{"compound": "ZnV1.5Fe0.5O4", "space_group": "I41/a", "system": "random-alloy phase", "method": "r2SCAN+U", "mass density [g/cm^3]": 5.20}